Crystal & Symmetry & Method & Volume of the unit cell (40 atoms) [Å³] & Volume per atom [Å³] \\
\hline
CsRbNaAlH6 & F-43m & AM05 & 601.4 & 15.03 \\